TlMgF3 (thallium magnesium fluoride) in Fd-3m, no. 227 by r2SCAN+rVV10 -> cell volume 1177 Å³, number of formula units Z 16, volume per atom 14.71 Å³
Sc3WN5 in P21/m by r²SCAN -> cell volume V (72 atoms) 895.0 Å³, volume per atom 12.43 Å³
Cu2PdPt2O5 in Cccm, no. 66 by r²SCAN -> volume of the conventional unit cell 476.4 Å³, number of formula units Z 4
SrCaAg2Cu2Si4 in C222, no. 21 by r²SCAN -> unit cell volume 363.9 Å³, number of formula units Z 2
PdBi2 in I4/mcm by r²SCAN -> unit cell volume 294.2 Å³, number of atoms in the cell 12
Ba4B2ON4 in Cmce, no. 64 by r²SCAN -> unit cell volume (44 atoms) 844.8 Å³, volume per atom 19.20 Å³
MnTiV4O12 in C2 by r2SCAN+U -> volume of the conventional unit cell 497.9 Å³, number of formula units Z 2
Mg4CdS5 in I4/mmm, no. 139 by HSEsol -> volume of the unit cell 356.2 Å³, number of formula units Z 2
AlBAsSb in R3m, no. 160 by PET-OMAD-S (machine-learned potential) -> volume of the unit cell (hexagonal axes) 244.1 Å³, number of atoms in the cell 12
Ga6P5As in P3m1, no. 156 by GFN1-xTB (tight binding) -> conventional cell volume 272.8 Å³, number of formula units Z 1, volume per atom 22.73 Å³
Rb2MoF4Br2 in I4/mmm, no. 139 by PBEsol -> cell volume (18 atoms) 426.3 Å³
Rb2PdHg2Cl8 in C2/m, no. 12 by mBEEF -> unit cell volume (Z = 2) 795.9 Å³